First-principles data

formula & space group & theory & result \\
\hline
tetragonal TiSnPb$_2$O$_6$ & P4/mmm, no. 123 & MACE-MPA-0 (machine-learned potential) & conventional cell volume 132.4 Å³; number of formula units Z 1 \\
triclinic P$_2$Br$_4$Cl$_2$O & P$\bar{1}$, no. 2 & r²SCAN+D4 & conventional cell volume 532.8 Å³; number of formula units Z 2 \\
Cd3Mg2ZnSe5Te & Cm & r2SCAN meta-GGA & conventional cell volume (Z = 2) 671.8 Å³ \\
Ge3SO6 & Cmcm & rev-vdW-DF2 & conventional cell volume (Z = 4) 593.6 Å³ \\
orthorhombic Hf$_3$Si$_3$P$_8$ & Imm2, no. 44 & DFT-LDA & conventional cell volume (28 atoms) 531.0 Å³ \\
orthorhombic PdRuCrNb$_5$ & Pmm2, no. 25 & DFT (PBEsol) & conventional cell volume 128.3 Å³; number of atoms in the cell 8 \\
triclinic AlClI$_2$ & P1, no. 1 & HSE06+D3(BJ) & conventional cell volume (Z = 2) 242.3 Å³ \\
monoclinic BiCdO$_2$Cl & P2$_1$/m, no. 11 & MACE-MPA-0+D3(BJ) (machine-learned potential) & conventional cell volume (10 atoms) 190.8 Å³; volume per atom 19.08 Å³ \\
monoclinic VMn$_2$Te$_5$ & C2, no. 5 & r²SCAN+rVV10 & conventional cell volume 861.1 Å³; number of formula units Z 4 \\
tetragonal Au$_3$Li$_2$Ce & P4/mmm, no. 123 & MS-B86bl & conventional cell volume (Z = 1) 105.0 Å³; volume per atom 17.50 Å³ \\
C18H10Cl2N2O4 & P21/c & SCAN+rVV10 & conventional cell volume 692.1 Å³; number of atoms in the cell 72 \\
zincblende SiGe & F$\bar{4}$3m, no. 216 & PET-OMat-S (machine-learned potential) & conventional cell volume 175.6 Å³; number of atoms in the cell 8 \\
tetragonal Ru$_3$TaNb$_2$ & P4/mmm, no. 123 & PET-OMAD-S (machine-learned potential) & conventional cell volume 92.96 Å³; number of atoms in the cell 6 \\
trigonal Ag$_2$TlNaTe$_2$ & P$\bar{3}$m1, no. 164 & r2SCAN meta-GGA & conventional cell volume (Z = 1) 170.1 Å³ \\
orthorhombic Bi$_2$ThTe & Cmcm, no. 63 & rev-vdW-DF2 & conventional cell volume (16 atoms) 523.2 Å³ \\
monoclinic calcium tellurate & P2/c, no. 13 & r2SCAN meta-GGA & conventional cell volume 157.2 Å³; number of formula units Z 2; volume per atom 13.10 Å³ \\
Hg2Cd5S7 & I-4m2 & DFT-LDA & conventional cell volume 667.1 Å³; number of formula units Z 2; volume per atom 23.82 Å³ \\
orthorhombic Ba$_3$O$_6$S & Cmc2$_1$, no. 36 & r2SCAN meta-GGA & conventional cell volume (Z = 4) 791.6 Å³ \\
monoclinic Mn$_4$SrO$_8$ & P2$_1$/c, no. 14 & HSE06 hybrid DFT & conventional cell volume (52 atoms) 610.0 Å³ \\
trigonal Bi$_5$PSe$_3$Te$_3$ & P3m1, no. 156 & GFN1-xTB (tight binding) & conventional cell volume 321.7 Å³; number of formula units Z 1 \\
orthorhombic germanium antimonide & Pmna, no. 53 & DFT (PBEsol) & conventional cell volume 376.9 Å³; number of atoms in the cell 16 \\
hexagonal AcNaSe$_2$ & P6$_3$mc, no. 186 & r²SCAN+rVV10 & conventional cell volume 244.6 Å³; number of atoms in the cell 8; volume per atom 30.57 Å³ \\
orthorhombic dicadmium stannate & Pbam, no. 55 & r²SCAN+SOC & conventional cell volume 177.5 Å³; number of formula units Z 2 \\
orthorhombic Ru$_3$ZrHf$_2$Ge$_2$Si & Amm2, no. 38 & r2SCAN meta-GGA & conventional cell volume (18 atoms) 288.2 Å³ \\